| Crystal | Space group | Theory | Remark | Result |
|---|---|---|---|---|
| Ti4CoZn | P4/mmm | DFT-r2SCAN | - | E_hull 0.0 meV/atom; E_coh 4.39 eV/atom; DOS at EF 0.54 per eV per atom; bare electronic specific heat coefficient γ 7.68 mJ/(mol K²); ρ 5.73 g/cm^3 |
| Mg6Ni2Ag | C2/m | PBEsol+DMFT | - | Sommerfeld coefficient γ 10.656 mJ/(mol K²) |
| CaZrSe3 (calcium zirconium selenide) | P63/mmc | r2SCAN+rVV10 | - | E_hull 367 meV/atom; E_coh 4.77 eV/atom; DOS at EF 0.09 per eV per atom; bare electronic specific heat coefficient γ 1.05 mJ/(mol K²); ρ 4.60 g/cm^3 |
| La2Ni4CuGa3 | P-4m2 | DFT-r2SCAN | - | E_hull 40 meV/atom; E_coh 4.34 eV/atom; DOS at EF 0.68 per eV per atom; bare electronic specific heat coefficient γ 16.0 mJ/(mol K²); ρ 7.64 g/cm^3 |
| Ta4WIr5 | P4/mmm | DFT-r2SCAN | - | E_hull 39 meV/atom; E_coh 8.11 eV/atom; DOS at EF 0.67 per eV per atom; bare electronic specific heat coefficient γ 15.7 mJ/(mol K²); ρ 19.86 g/cm^3; energy of formation including the spin-orbit interaction -0.572 eV/atom |
| Co2VAl | Fm-3m | DFT-r2SCAN | - | E_hull 0.0 meV/atom; E_coh 4.87 eV/atom; DOS at EF 0.28 per eV per atom; bare electronic specific heat coefficient γ 2.64 mJ/(mol K²); ρ 6.95 g/cm^3 |
| Ta2W2Ti | P-1 | PBEsol+DMFT | - | Sommerfeld coefficient γ 13.175 mJ/(mol K²) |
| La2Zn2SbAsO2 | P4mm | DFT-r2SCAN | - | vibrational contribution to the entropy at 50 K 35.2 J/(mol K); vibrational contribution to the entropy at 100 K 100.0 J/(mol K); vibrational contribution to the entropy at 200 K 202.4 J/(mol K); vibrational contribution to the entropy at 298 K 272.8 J/(mol K); vibrational contribution to the entropy at 600 K 405.6 J/(mol K); vibrational contribution to the entropy at 1000 K 506.4 J/(mol K) |
| TaNbW2 | Imm2 | PBEsol+DMFT | - | Sommerfeld coefficient γ 5.776 mJ/(mol K²) |
| Mg3TiRh4 | P4/mmm | PBEsol+DMFT | - | Sommerfeld coefficient γ 8.064 mJ/(mol K²) |
| IrCo2 | P-6m2 | PBEsol+DMFT | not the ground state | Sommerfeld coefficient γ 38.70 mJ/(mol K²) |
| MgPd15Sb4 | P4/mmm | DFT-r2SCAN | - | E_hull 35 meV/atom; E_coh 4.07 eV/atom; DOS at EF 0.41 per eV per atom; bare electronic specific heat coefficient γ 19.2 mJ/(mol K²); ρ 10.9 g/cm^3; energy of formation including the spin-orbit interaction -0.397 eV/atom |
| CaScMg6 | P4/mmm | DFT-r2SCAN | - | E_hull 51 meV/atom; E_coh 2.06 eV/atom; DOS at EF 0.70 per eV per atom; bare electronic specific heat coefficient γ 13.12 mJ/(mol K²); ρ 1.93 g/cm^3 |
| Hf3ZrNb2Al2 | Pm | first-order quasi-harmonic phonons in HSE06 (with r2SCAN's k-mesh correction) | - | orientationally averaged CLTE at room temperature calculated with HSE06 8.0 ppm/°C; mean linear thermal expansion coefficient from 300 to 1000 K calculated with HSE06 8.5 ppm/°C; average Grüneisen parameter at room temperature (HSE06) 1.45; (∂P/∂T)_V at room temperature (HSE06) 2.96 MPa/K; KR (300 K, HSE06) 120.9 GPa; specific heat at constant pressure at room temperature calculated with HSE06 194.4 J/(mol K) |
| La2GaAlO6 | C2/m | DFT-r2SCAN | - | vibrational contribution to the entropy at 50 K 12 J/(mol K); vibrational contribution to the entropy at 100 K 48 J/(mol K); vibrational contribution to the entropy at 200 K 129 J/(mol K); vibrational contribution to the entropy at 298 K 199 J/(mol K); vibrational contribution to the entropy at 600 K 351 J/(mol K); vibrational contribution to the entropy at 1000 K 473 J/(mol K) |
| Sr3As4 | Fdd2 | r2SCAN+rVV10 | - | vibrational contribution to the entropy at 50 K 37.1 J/(mol K); vibrational contribution to the entropy at 100 K 109.2 J/(mol K); vibrational contribution to the entropy at 200 K 212.1 J/(mol K); vibrational contribution to the entropy at 298 K 278.6 J/(mol K); vibrational contribution to the entropy at 600 K 398.3 J/(mol K); vibrational contribution to the entropy at 1000 K 487.2 J/(mol K) |